First-principles data

KClF2 in R-3m by r²SCAN => conventional cell volume (hexagonal axes) 274.3 Å³, number of formula units Z 3
Hg4Te3Se in Pmn21 by r²SCAN+rVV10 => conventional cell volume 532.2 Å³, number of formula units Z 2
orthorhombic Be3ZnSe4 in Amm2, #38 by r²SCAN => conventional cell volume (16 atoms) 297.1 Å³, volume per atom 18.57 Å³
tetragonal Pb2TiNbO6 in P4/mmm, #123 by SevenNet-l3i5 (machine-learned potential) => conventional cell volume 132.4 Å³, number of formula units Z 1, volume per atom 13.24 Å³
ZrTaC2 in I41/amd by r²SCAN => conventional cell volume 191.5 Å³, number of atoms in the cell 16
rhombohedral CsPbBr3 in R-3m, #166 by HSEsol => conventional cell volume (hexagonal axes) 1234 Å³, number of formula units Z 6
YTaBi2O8 in Immm by GGA-PBEsol => conventional cell volume 681.1 Å³, number of atoms in the cell 48
tetragonal YCo2BGe in I4mm, #107 by GGA-PBEsol => conventional cell volume (Z = 2) 130.8 Å³
KAg2PS4 in I-42m by BEEF-vdW => conventional cell volume (16 atoms) 383.8 Å³, volume per atom 23.99 Å³
orthorhombic SnSi2CGe2 in Imm2, #44 by GGA-PBE => conventional cell volume (Z = 2) 237.5 Å³
Hg3Zn2S5 in I-4m2 by GGA-PBEsol => conventional cell volume 455.9 Å³, number of atoms in the cell 20
trigonal PbHgZnSe3 in P3m1, #156 by AM05 => conventional cell volume (6 atoms) 177.7 Å³, volume per atom 29.61 Å³
rhombohedral NaAsCO in R3m, #160 by r²SCAN => conventional cell volume (hexagonal axes, Z = 3) 354.6 Å³
monoclinic KCaMnBr5 in C2/c, #15 by r²SCAN+U+rVV10 => conventional cell volume (32 atoms) 1082 Å³
WZ InAs by GGA-PBE => conventional cell volume (Z = 2) 118.6 Å³
orthorhombic Mo3Co3Ag2 in Pmm2, #25 by HSE (remark: doubtful) => conventional cell volume 120.4 Å³, number of formula units Z 1